Simulation summary

Formula  Space group  Theory  Mean Bader charge on francium atoms [e]  Mean Bader charge on rubidium atoms [e]  Mean Bader charge on silver atoms [e]  Mean Bader charge on tellurium atoms [e]
FrRbAg2Te2  #164  r²SCAN+rVV10  0.75  0.77  0.01  -0.77